Simulation summary

formula; symmetry; system; functional; remark; midgap formation energy [eV]
Al2GeSe; I-42d; point defect Ge_i, in the growth limit that most favours this defect; r²SCAN with HSE06 band edges; -; 2.84
Cs2NaErCl6; Fm-3m; Zr on Er's site, in the growth that favours it most; r²SCAN+rVV10 with HSE06 band edges; -; -0.63
SrZn2As2; P-3m1; point defect La_Sr, in the growth limit that most favours this defect; r²SCAN with HSE06 band edges; -; 0.15
MgZn3Se4; I-42m; Al on Mg's site, in the growth that favours it most; r²SCAN with HSE06 band edges; -; -0.40
AgAuCl4; C2/c; point defect V_Cl, at (0.14, 0.32, 0.65), Wyckoff 8f, μi from equilibrium with the crystal's decomposition phases; r²SCAN+rVV10 with HSE06 band edges; -; 1.15
PdB2O4; I-42d; point defect N_O, 16e site at (0.07, 0.66, 0.25), most favorable growth conditions for the defect; r²SCAN with HSE06 band edges; -; 3.28
lapieite (CuNiSbS3); -; point defect Mg_Cu, in the growth limit that most favours this defect; r²SCAN with HSE06 band edges; -; 0.73
wurtzite MgSe; P63mc; point defect As_Se, in the growth limit that most favours this defect; r²SCAN+rVV10 with HSE06 band edges; -; 1.21
ordered In0.25Al0.75P; P-43m; point defect Si_Al, in the growth limit that most favours this defect; r²SCAN with HSE06 band edges; -; 0.10
CaCN2; R-3m; N vacancy, in the growth that favours it most; r²SCAN with HSE06 band edges; -; 0.71
CaAl2Te4; P4/nbm; point defect Si_Al, 2c site (0.75, 0.25, 0), most favorable growth conditions for this defect; r²SCAN+rVV10 with HSE06 band edges; -; 0.48
α-Mg2V2O7; -; point defect Pm_Mg, 4e site at (0.31, 0.11, 0.18), most favorable growth conditions for the defect; r²SCAN with HSE06 band edges; further charges may be stable; 1.12